DFT results

- CoC2N2SeS (Cm): r2SCAN+rVV10 (remark: doubtful) harmonic mean of the directional hole effective masses 0.769 m_0
- ordered MgSi1.5Ge0.5O5 (P-1): GGA-PBEsol harmonic mean of the directional hole effective masses 2.946 m_0, isotropic shear modulus μ (Hill approximation) 92.24 GPa, Hill-averaged Young's modulus 233.4 GPa, Voigt-Reuss-Hill Poisson ratio ν_VRH 0.265, polycrystalline longitudinal sound velocity 8.751 km/s
- Ba2BiTaO6 (C2/m), -1.5% uniaxial strain along [010]: GGA-PBEsol (remark: doubtful) harmonic mean of the directional hole effective masses 0.422 m_0
- CdGeO3 (R-3c): TM harmonic mean of the directional hole effective masses 1.946 m_0
- C6H4N2O4 (P2_1/c), at 4.5 gigapascals: HSE06+D3 (remark: doubtful) harmonic mean of the directional hole effective masses 2.116 m_0
- Ca4SnN4 (P-1): r2SCAN+rVV10 (remark: doubtful) harmonic mean of the directional hole effective masses 2.954 m_0
- TaNb2Se6H3 (Cc): r2SCAN+D3(BJ) (remark: doubtful: two programs disagree under rVV10) harmonic mean of the directional hole effective masses 1.030 m_0
- LiYRhSb (F-43m): GGA-PBEsol harmonic mean of the directional hole effective masses 0.313 m_0, isotropic shear modulus μ (Hill approximation) 56.20 GPa, Hill-averaged Young's modulus 143.5 GPa, C11 162.2 GPa, C12 79.32 GPa
- K6B2SbAsP2 (P1): r²SCAN harmonic mean of the directional hole effective masses 1.160 m_0, ω_max(Γ) of the simulation cell 1061 1/cm, energy of mixing ΔE_mix (reference states: K6B2AsP3 and K6B2Sb3As, both in space group P1) 0.118 meV per atom
- ordered Sn0.5Ge0.5SSe (Cm), nanosheet, 1 ML: PBEsol+D3(BJ) harmonic mean of the directional hole effective masses 0.459 m_0
- PdS6Br2 (P-1), -1% uniaxial strain along [001]: rev-vdW-DF2 harmonic mean of the directional hole effective masses 1.213 m_0, E_strain 0.166 meV per atom, uniaxial stress (tension positive) -0.199 GPa
- ordered CdSiP1.5As0.5 (C2): GGA-PBEsol harmonic mean of the directional hole effective masses 0.223 m_0, isotropic shear modulus μ (Hill approximation) 38.13 GPa, Hill-averaged Young's modulus 98.49 GPa, Voigt-Reuss-Hill Poisson ratio ν_VRH 0.292, polycrystalline longitudinal sound velocity 5.483 km/s